δ-NbN(100) with a rhombohedral AlF3(01-12) overlayer; r2SCAN+rVV10 (remark: this method missed its lab check); out-of-plane static εr of the film: 4.87